glassy Al–Si–B–O–N (20.5 at.% Al, 13.8 at.% Si, 7.5 at.% B, 35.5 at.% O and 22.7 at.% N) was studied in r2SCAN+rVV10 (remark: a learned potential made the glass), where its c_v (harmonic, 500 K) equals 1.03 J g⁻¹ K⁻¹ and its c_v (harmonic, 600 K) equals 1.10 J g⁻¹ K⁻¹.

Within r2SCAN, Ag4In3Sn (space group Pmm2) is found to have a V_zz at the Sn nucleus of 6.33 ×10²¹ V/m² and an EFG asymmetry parameter η at the Sn site of 0.21.